Computed values

r2SCAN gives YMnC2 in Cmcm (partner: Al(111), face: (0 0 1)) a work of adhesion at the interface with Al(111) calculated with the r2SCAN functional of 2.57 J/m2.